Crystal  Symmetry  Functional  Result
Na2H3  R-3c  GGA-PBEsol  volume of the unit cell (hexagonal axes, Z = 6) 397.5 Å³
Pb5SSe2Te2  Imm2  GGA-PBEsol  volume of the unit cell 597.2 Å³; number of formula units Z 2
PdPt6Ag  Amm2  r2SCAN meta-GGA  volume of the unit cell 247.8 Å³; number of atoms in the cell 16
GaAl2Sb3  P3m1  GGA-PBE  volume of the unit cell (6 atoms) 181.0 Å³
beta-Ag2Te  P2_1/c  RPBE  volume of the unit cell 296.5 Å³; number of formula units Z 4
Rb2ScNp3O12  C2/m  r2SCAN+U  volume of the unit cell (Z = 2) 642.2 Å³; volume per atom 17.84 Å³
Cu2BiScSe4  Pmm2  HSE06 hybrid DFT  volume of the unit cell (8 atoms) 210.9 Å³
SrCaO2  P4/mmm  AM05  volume of the unit cell 61.99 Å³; number of formula units Z 1
ZrSn5N8  R-3m  GGA-PBEsol  volume of the unit cell (hexagonal axes) 558.1 Å³; number of atoms in the cell 42; volume per atom 13.29 Å³
rock-salt AgBr  Fm-3m  GFN1-xTB (tight binding)  volume of the unit cell (Z = 4) 201.1 Å³; volume per atom 25.13 Å³
Li14MnN5  Cmmm  r2SCAN meta-GGA  volume of the unit cell 439.2 Å³; number of atoms in the cell 40; volume per atom 10.98 Å³
Hf2Nb2CN2  Imm2  r2SCAN+SOC  volume of the unit cell 179.8 Å³; number of atoms in the cell 14
monoclinic YNbO4  -  vdW-DF  volume of the unit cell (24 atoms) 313.7 Å³; volume per atom 13.07 Å³
rock-salt SrS  -  r2SCAN+rVV10  volume of the unit cell (8 atoms) 217.8 Å³; volume per atom 27.22 Å³
Rb2FeCl4  I4/mmm  r2SCAN+U+rVV10  volume of the unit cell 394.7 Å³; number of atoms in the cell 14
V4MnCo3  Im-3m  r2SCAN meta-GGA  volume of the unit cell 191.4 Å³; number of formula units Z 2
silver subfluoride (Ag2F)  P-3m1  BLYP  volume of the unit cell (Z = 1) 49.12 Å³; volume per atom 16.37 Å³
LaCrAsS  P4/nmm  GGA-PBEsol  volume of the unit cell (Z = 2) 174.5 Å³; volume per atom 21.81 Å³
Na2Li2RhO4  C2/m  PET-OMat-S (machine-learned potential)  volume of the unit cell (Z = 2) 205.5 Å³; volume per atom 11.42 Å³
MnReF6  R-3  r2SCAN+U  volume of the unit cell (hexagonal axes) 340.1 Å³; number of formula units Z 3
Hf4N  Pm-3m  r2SCAN meta-GGA  volume of the unit cell (Z = 1) 90.36 Å³; volume per atom 18.07 Å³
rutile-type VF2  -  GGA-PBE  volume of the unit cell 76.63 Å³; number of atoms in the cell 6; volume per atom 12.77 Å³
Ru4Ge3Sn  R3  vdW-DF-cx  volume of the unit cell (hexagonal axes) 364.8 Å³; number of formula units Z 3
PtGe  P63/mmc  MS2  volume of the unit cell 67.25 Å³; number of formula units Z 2
Lu5In3  P6_3/mcm  GGA-PBE  volume of the unit cell (16 atoms) 437.1 Å³; volume per atom 27.32 Å³
NdSbO4  C2/c  HSE06 hybrid DFT  volume of the unit cell 319.4 Å³; number of formula units Z 4; volume per atom 13.31 Å³
BaSrSI2  P1  HSE06+D3  volume of the unit cell 608.4 Å³; number of atoms in the cell 15; volume per atom 40.56 Å³
PbBr4  P-43m  r2SCAN+D3(BJ)  volume of the unit cell 180.7 Å³; number of formula units Z 1
TiNi2In  Fm-3m  LAK  volume of the unit cell 235.1 Å³; number of formula units Z 4; volume per atom 14.69 Å³
In4As3PS4  Cm  PET-OMAD-S (machine-learned potential)  volume of the unit cell 505.6 Å³; number of formula units Z 2; volume per atom 21.07 Å³
VFeBi  F-43m  GGA-PBEsol  volume of the unit cell (12 atoms) 201.0 Å³
ZrSiS4  I4_1/amd  HSE06 hybrid DFT  volume of the unit cell 505.0 Å³; number of formula units Z 4; volume per atom 21.04 Å³